Calculated properties

According to PBEsol+D3(BJ), trigonal RbAu$_{3}$Se$_{2}$ (P$\bar{3}$m1) (remark: doubtful: it relaxed to a cell whose proportions differ from the given one's by over 8%) has a cell volume V (Z = 1) of 151.1 Å³.
At the r2SCAN meta-GGA level, orthorhombic HgGaF$_{5}$ (Immm) shows a cell volume V of 206.2 Å³ and a number of atoms in the cell of 14.
According to GAM, tetragonal RbKLi$_{2}$Te$_{2}$ (P4mm) has a cell volume V of 201.2 Å³ and a number of formula units Z of 1.
According to PET-MAD-S 1.6 (machine-learned potential), tetragonal ScAuCu (P4/mmm) has a cell volume V of 100.6 Å³ and a number of atoms in the cell of 6.
At the AM05 level, hexagonal LaSF (P6$_{3}$/mmc) shows a cell volume V (Z = 2) of 114.5 Å³.
According to HSE06 hybrid DFT, orthorhombic GdPt (Pnma) has a cell volume V of 182.0 Å³ and a number of atoms in the cell of 8.
At the DFT (PBE) level, orthorhombic Y$_{2}$CuMn$_{3}$Ge$_{4}$ (Pmm2) shows a cell volume V (Z = 1) of 171.1 Å³ and a volume per atom of 17.11 Å³.
According to r2SCAN+rVV10, tetragonal CsCl$_{2}$ (I4/mmm) has a cell volume V (12 atoms) of 444.7 Å³.
At the GFN1-xTB (tight binding) level, trigonal Sn$_{2}$Ge$_{9}$Pb (P3m1) shows a cell volume V of 322.7 Å³, a number of atoms in the cell of 12 and a volume per atom of 26.89 Å³.
According to B3LYP, hcp Er has a cell volume V of 63.70 Å³ and a number of atoms in the cell of 2.
At the r2SCAN meta-GGA level, Zr2O(PO4)2 (C2/m) shows a cell volume V of 344.8 Å³ and a number of atoms in the cell of 26.
According to r2SCAN+U, FeSnO₄H (Pmc2₁, No. 26) has a cell volume V of 151.6 Å³ and a number of atoms in the cell of 14.
At the r2SCAN meta-GGA level, pyrochlore Sc$_{2}$Ge$_{2}$O$_{7}$ shows a cell volume V (88 atoms) of 887.0 Å³.
According to DFT-LDA, GaAlN2 (P-6m2) has a cell volume V (4 atoms) of 40.66 Å³.
At the r2SCAN meta-GGA level, orthorhombic Sc$_{2}$ZrCo$_{4}$Ge$_{4}$ (Immm) shows a cell volume V (Z = 2) of 331.5 Å³.
According to r2SCAN meta-GGA, monoclinic Ga$_{3}$SiCN$_{3}$ (Pm) has a cell volume V of 88.48 Å³ and a number of formula units Z of 1.